{"compound": "Pt3Ti2ZrSi3", "space_group": "P3m1", "method": "DFT (PBEsol)", "lowest Γ-point phonon frequency excluding acoustic modes (imaginary reported as negative) [cm-1]": 74.44}
{"compound": "Sn2AsSe", "space_group": "R-3m", "system": "on the lattice of Sn2AsTe", "method": "DFT (PBEsol)", "lowest Γ-point phonon frequency excluding acoustic modes (imaginary reported as negative) [cm-1]": -50.77}